Hf3S4Se2 (P31m); rVV10; unit cell volume: 214.2 Å³; number of atoms in the cell: 9
RbAgPbF6 (P312, no. 149); DFT (PBEsol); unit cell volume (9 atoms): 184.9 Å³; volume per atom: 20.55 Å³
Sn (Fm-3m, no. 225); PET-OMAD-S (machine-learned potential); cell volume V (4 atoms): 105.2 Å³; volume per atom: 26.30 Å³
VMo2Cr (F-43m); DFT (r2SCAN); volume of the unit cell (Z = 4): 228.0 Å³